Simulation summary

- calcium iridium phosphide (Ca<sub>2</sub>Ir<sub>12</sub>P<sub>7</sub>) [P-3, no. 147]: r2SCAN meta-GGA unit cell volume (21 atoms) 308.3 Å³
- LuSi [P21/m]: DFT (PBEsol) conventional cell volume 77.41 Å³, number of formula units Z 2
- barium silver phosphide (BaAg<sub>2</sub>P<sub>4</sub>) [Fddd, no. 70]: r2SCAN meta-GGA unit cell volume (56 atoms) 1296 Å³
- WP [P63mc]: r2SCAN meta-GGA volume of the unit cell (Z = 2) 65.44 Å³, volume per atom 16.36 Å³